DFT results

Mg<sub>2</sub>InSbO<sub>6</sub> in R3 | DFT-HSE06 | magnetic moment: 0.00 μB/formula unit
beta-Ni3Sb in Fm-3m | r2SCAN+rVV10 | magnetic moment: 0.00 μB/formula unit